First-principles data

AgAlS2 (P3m1), +1% uniaxial strain along [11-20], other dimensions held by HSE06 -> mean distance to the nearest neighbour 2.411 Å, shortest distance from S to its first shell of neighbours 2.377 Å, longest distance from S to its first shell of neighbours 2.749 Å
magnesium cyanamide (R-3m), +2% biaxial strain parallel to (11-20), zero out-of-plane strain by r²SCAN -> mean distance to the nearest neighbour 1.478 Å, shortest distance from Mg to its first shell of neighbours 2.221 Å, longest distance from Mg to its first shell of neighbours 2.249 Å